First-principles data

| crystal | space group | system | functional | result |
|---|---|---|---|---|
| RhAuGe<sub>2</sub> | #166 | - | DFT-r2SCAN | EFG asymmetry (Rh) 0.00; main component V<sub>zz</sub> of the EFG tensor at Ge -19.4 ×10²¹ V/m²; EFG asymmetry (Ge) 0.00; Ge quadrupolar coupling constant C<sub>Q</sub> (absolute value) 91.9 MHz; Ge NQR frequency ν<sub>NQR</sub> (highest line) 15.3 MHz |
| fergusonite lutetium orthotantalate | #15 | - | DFT-r2SCAN | effective electron mass at 6° to the c direction 1.2 mₑ; m<sub>e</sub>* (6° from a*) 2.1 mₑ; effective electron mass in the b direction 2.2 mₑ |
| σ-dinickel diphosphate | - | - | r²SCAN+U and HSE06 | ε(0) 7.7 |
| thallium(I) metavanadate | #57 | conduction electrons | HSE06 + spin-orbit coupling | S at carrier concentration 1e+18 cm⁻³ and T = 300 K -706 μV/K; S at carrier concentration 1e+19 cm⁻³ and T = 300 K -508 μV/K; S at carrier concentration 1e+20 cm⁻³ and T = 300 K -313 μV/K; S at carrier concentration 1e+21 cm⁻³ and T = 300 K -143 μV/K |
| Ru2As3P | Pm | - | HSE06 + spin-orbit coupling | electrical conductivity per relaxation time σ/τ of the undoped material in its most conductive direction at 600 K 0.0024 ×10¹⁸ per Ω m s; electrical conductivity per relaxation time σ/τ of the undoped material in its most conductive direction at 900 K 0.069 ×10¹⁸ per Ω m s; electrical conductivity divided by relaxation time (undoped, second-best conducting axis, 600 K) 0.0018 ×10¹⁸ per Ω m s; electrical conductivity divided by relaxation time (undoped, second-best conducting axis, 900 K) 0.056 ×10¹⁸ per Ω m s; lowest principal conductivity over scattering time at 600 K without doping 0.0011 ×10¹⁸ per Ω m s; lowest principal conductivity over scattering time at 900 K without doping 0.038 ×10¹⁸ per Ω m s |
| GdNiGa<sub>4</sub> | #63 | - | DFT-r2SCAN | stiffness matrix element C<sub>44</sub> 44.4 GPa; stiffness matrix element C<sub>55</sub> 70.8 GPa; stiffness matrix element C<sub>66</sub> 51.5 GPa |
| NiB2O4 | C2/c | - | r²SCAN+U | ⟨μ<sub>spin</sub>(Ni)⟩ including induced moments 2 μ_B |
| Sr<sub>2</sub>Au<sub>17</sub> | #166 | - | DFT-r2SCAN | unscreened intraband plasma energy 4.18 eV; smallest eigenvalue of the unscreened plasma frequency tensor 3.52 eV; plasmonic FOM (−Re ε/Im ε) at 633 nm 1.2; fraction of incident sunlight absorbed by an opaque specimen 30 %; light transmittance τ<sub>v</sub> of a 10 nm layer 43 %; bandwidth of hyperbolic dispersion 0.00 eV |